DFT results

| Compound | Symmetry | Theory | Unit cell volume (Z = 2) [Å³] |
|---|---|---|---|
| Ni3GeAs | Pmmn | r²SCAN | 126.1 |